Ge4Se3Sn2Te3 in C2/m was studied in DFT-HSE06, where its calculated band gap equals 0.45 eV.

AgCs3Si4 in Pmmn was studied in DFT-HSE06, where its calculated band gap equals 1.67 eV.

Within DFT-HSE06, MnNa2O4Sn in P2/m (spins antiparallel between neighbouring (001) planes) is found to have a calculated band gap of 1.69 eV.

SrCa3Mn2O8 in P4mm was studied in DFT-HSE06, where its calculated band gap equals 2.48 eV.

Al3NP2 in P3m1 (on the lattice of Ga3NP2) was studied in B3LYP, where its calculated band gap equals 1.56 eV.

Within DFT-HSE06, BaO8SSeSr in P3m1 (biaxial ε_∥ = +0.5%, (10-10) plane) is found to have a calculated band gap of 6.19 eV.

CrRh2O6 in P42/mnm was studied in DFT-HSE06, where its calculated band gap equals 0.00 eV.

Within DFT-PBEsol, CdTe4Zn3 in P-43m (fixed PbZn3Te4 cell) is found to have a calculated band gap of 0.66 eV.

Within r2SCAN+rVV10, BaHf4Te8 in R-3m is found to have a calculated band gap of 0.00 eV.

Al3LaSi in I4mm (fixed LaGaAl3 cell) was studied in DFT-HSE06, where its calculated band gap equals 0.00 eV.

InRhF6 in C2/m was studied in r2SCAN+rVV10, where its calculated band gap equals 2.17 eV.

Within r2SCAN+rVV10, SbSe3Te in P21/m is found to have a calculated band gap of 0.00 eV.

MoGa3 in C2/m was studied in DFT-r2SCAN, where its calculated band gap equals 0.00 eV.

Cl2FY in P63/mmc (fixed YFBr2 cell) was studied in B3PW91, where its calculated band gap equals 6.43 eV.

SSe3Si2 in Cm was studied in GW (G₀W₀@r2SCAN), where its calculated band gap equals 3.81 eV.

Bi4Ta2O11 in P-1 was studied in DFT-HSE06, where its calculated band gap equals 4.07 eV.

BaCdIn3 in I-4m2 (ε_[100] = +2%, uniaxial) was studied in HISS, where its calculated band gap equals 0.00 eV.

C2Nb3S in P63/mmc was studied in DFT-r2SCAN, where its calculated band gap equals 0.00 eV.

Within DFT-r2SCAN, GaGeSn2 in I-42d is found to have a calculated band gap of 0.00 eV.

CdCs2F6Li2 in C2/m was studied in DFT-HSE06, where its calculated band gap equals 7.25 eV.

As2O9V3 in P4bm was studied in r2SCAN+U+rVV10, where its calculated band gap equals 2.20 eV.

Within DFT-HSE06, LiOH·H2O in Ima2 is found to have a calculated band gap of 6.85 eV.

HgO6PtTe in P-31c was studied in DFT-HSE06, where its calculated band gap equals 2.24 eV.

AcCrO4Cl in C2/m was studied in DFT-HSE06, where its calculated band gap equals 3.06 eV.